DFT results

According to DFT (r2SCAN), orthorhombic ordered In0.5Al0.5N [Pna21] has a thermal pressure at 300 K (a) of 1.9 MPa/K, a thermal pressure at 300 K (b) of 2.0 MPa/K and a thermal pressure at 300 K (c) of 1.7 MPa/K.
At the DFT (r2SCAN) level, D019 WCo3 [P63/mmc] shows a thermal pressure at 300 K (a) of 6.5 MPa/K, a thermal pressure at 300 K (b) of 6.5 MPa/K and a thermal pressure at 300 K (c) of 6.2 MPa/K.